We ran r²SCAN+U on the WTiCoO6 (0001) surface in P-31c (half a layer of Co termination above 3 O) and found that its theoretical surface gap is 2.60 eV.
When the (110) surface of Ba3In2P4 in C2/c (ending in InP over Ba) is calculated with r²SCAN+rVV10, the theoretical surface gap is 1.48 eV.
We ran r²SCAN on the (110) surface of Mg2(BO3)F in Pnma (ending in half a plane of O over B) and found that its theoretical surface gap is 4.39 eV.
When the post-perovskite MgGeO3 (011) surface (O termination above O and O) is calculated with r²SCAN, the theoretical surface gap is 2.11 eV.
When the InCuTeS (010) surface in Cc (Cu termination above S) is calculated with r²SCAN+rVV10, the theoretical surface gap is 0.47 eV.
When the (1-10) surface of CaH4As2O8 in P-1 (ending in H over O) is calculated with r²SCAN, the theoretical surface gap is 4.37 eV.
We ran r²SCAN on the (110) surface of half-Heusler ScNiBi in F-43m (ending in ScNiBi over ScNiBi) and found that its theoretical surface gap is 0.26 eV.
We ran r²SCAN on the Tl2Cu(SeO4)2·6H2O (010) surface in P2_1/c (O termination above H) and found that its theoretical surface gap is 1.43 eV.